Calculated properties

We ran r2SCAN on Al₂Au₂Ni₂TaZr (No. 156) and found that its unit cell volume is 127.7 Å³, its number of formula units Z is 1 and its volume per atom is 15.97 Å³. We ran HSE06 on PdTa₃ (No. 223) and found that its unit cell volume is 137.7 Å³, its number of formula units Z is 2 and its volume per atom is 17.21 Å³. We ran HSE06 on CdPt₅Sb (No. 123) and found that its unit cell volume is 121.1 Å³, its number of formula units Z is 1 and its volume per atom is 17.31 Å³. When Cs₄Rb₄SeTe₃ (No. 107) is calculated with PBEsol, the unit cell volume is 1221 Å³, the number of formula units Z is 2 and the volume per atom is 50.87 Å³. We ran SevenNet-l3i5 (machine-learned potential) on CuO₆Sr₂W (No. 12) and found that its unit cell volume (Z = 2) is 264.6 Å³. We ran PBEsol on zircon-type O₄VY and found that its unit cell volume is 314.1 Å³ and its number of formula units Z is 4. When Co₂Ge₂Lu (No. 139) is calculated with PBEsol, the unit cell volume (Z = 2) is 148.1 Å³. When Ge₂Li₄MnNiS₈ (No. 38) is calculated with PBEsol, the unit cell volume (Z = 2) is 617.4 Å³. When HgMg₄Te₅ (No. 44) is calculated with PBE (remark: doubtful), the unit cell volume is 698.3 Å³ and the number of formula units Z is 2. We ran r2SCAN on Ca₂O₇SrTi₂ (No. 36) and found that its unit cell volume (Z = 4) is 586.6 Å³ and its volume per atom is 12.22 Å³. When NbO₆TlW (No. 216) is calculated with r2SCAN+U, the unit cell volume is 487.4 Å³, the number of atoms in the cell is 36 and the volume per atom is 13.54 Å³. We ran PBE+D3(BJ) on GaIn₅SSe₅ (No. 8) and found that its unit cell volume is 668.6 Å³ and its number of atoms in the cell is 24. When AlC₂W₃ (No. 194) is calculated with PBEsol, the unit cell volume is 147.8 Å³ and the number of formula units Z is 2. When Cu2ZnSnSSe3 (P1) is calculated with rev-vdW-DF2, the unit cell volume (Z = 1) is 185.2 Å³ and the volume per atom is 23.15 Å³. When S₈VW₃ (No. 44) is calculated with GFN1-xTB (tight binding), the unit cell volume is 396.6 Å³, the number of formula units Z is 2 and the volume per atom is 16.52 Å³. When body-centered cubic Au is calculated with PBE, the unit cell volume is 35.98 Å³, the number of atoms in the cell is 2 and the volume per atom is 17.99 Å³. We ran HSE06 on Ga₂Hg₃O₆ (No. 167) and found that its unit cell volume (hexagonal axes, Z = 6) is 1265 Å³. When As₂P₃Ta₅ (No. 187) is calculated with r2SCAN, the unit cell volume (10 atoms) is 164.0 Å³ and the volume per atom is 16.40 Å³. When Al₅Cu₆Ta (No. 65) is calculated with r2SCAN+rVV10+SOC, the unit cell volume (24 atoms) is 318.2 Å³. We ran r2SCAN on NiRu₈ (No. 139) and found that its unit cell volume (18 atoms) is 239.4 Å³ and its volume per atom is 13.30 Å³. We ran PBE on HgCdSeS (Pmm2) and found that its unit cell volume (4 atoms) is 113.6 Å³ and its volume per atom is 28.39 Å³. When MnNi5Al2 (I4/mmm) is calculated with MACE-MPA-0 (machine-learned potential), the unit cell volume (Z = 2) is 189.0 Å³. When NiPd (No. 166) is calculated with MEAM (force field), the unit cell volume (hexagonal axes, Z = 3) is 79.11 Å³. We ran PBEsol on AuIn₃Ni₄ (No. 123) and found that its unit cell volume is 116.0 Å³ and its number of formula units Z is 1. We ran rev-vdW-DF2 on SSe₅SnTi₂ (No. 156) and found that its unit cell volume is 204.8 Å³ and its number of formula units Z is 1. We ran HSEsol on HfO₄Sn (No. 65) and found that its unit cell volume (Z = 2) is 145.0 Å³. We ran vdW-DF3-opt2 on cubic CrN and found that its unit cell volume is 68.40 Å³ and its number of atoms in the cell is 8. When Au₂InSb (No. 6) is calculated with MACE-MPA-0 (machine-learned potential), the unit cell volume (Z = 1) is 90.97 Å³. When Cu₃Se₃Sr (No. 148) is calculated with r2SCAN+rVV10, the unit cell volume (hexagonal axes, Z = 6) is 892.9 Å³ and the volume per atom is 21.26 Å³. When WNbV2O8 (Pmmm) is calculated with PBE, the unit cell volume is 132.8 Å³, the number of atoms in the cell is 12 and the volume per atom is 11.07 Å³. We ran r2SCAN on AgAuBaSn₂ (No. 22) and found that its unit cell volume (Z = 4) is 536.3 Å³. We ran PBEsol on Bi₃Hf₂Sb₃ (No. 8) and found that its unit cell volume is 408.6 Å³ and its number of atoms in the cell is 16.